{"compound": "Ni₁₅Al₄Sn", "space_group": "P4/mmm, tetragonal", "method": "r²SCAN", "E_above_hull [meV atom⁻¹]": 8, "cohesive energy [eV/atom]": 4.73, "N(E_F) [per eV per atom]": 0.55, "band value of the electronic specific heat coefficient [mJ/(mol K²)]": 26.2, "theoretical density [g/cm3]": 8.14, "formation enthalpy with spin-orbit coupling [eV/atom]": -0.358}
{"compound": "Zr₃Ti₃Ga₂Si", "space_group": "P6̄2m, hexagonal", "method": "r²SCAN", "E_above_hull [meV atom⁻¹]": 0.0, "cohesive energy [eV/atom]": 5.25, "N(E_F) [per eV per atom]": 0.84, "band value of the electronic specific heat coefficient [mJ/(mol K²)]": 17.82, "theoretical density [g/cm3]": 5.91}
{"compound": "LaYIrZn", "space_group": "F-43m", "method": "r²SCAN", "E_above_hull [meV atom⁻¹]": 107, "cohesive energy [eV/atom]": 4.72, "N(E_F) [per eV per atom]": 0.49, "band value of the electronic specific heat coefficient [mJ/(mol K²)]": 4.64, "theoretical density [g/cm3]": 8.88, "formation enthalpy with spin-orbit coupling [eV/atom]": -0.549}
{"compound": "Ca2Ni5Cu5", "space_group": "Pmmm", "method": "r²SCAN", "E_above_hull [meV atom⁻¹]": 2, "cohesive energy [eV/atom]": 4.01, "N(E_F) [per eV per atom]": 0.47, "band value of the electronic specific heat coefficient [mJ/(mol K²)]": 13.3, "theoretical density [g/cm3]": 6.89}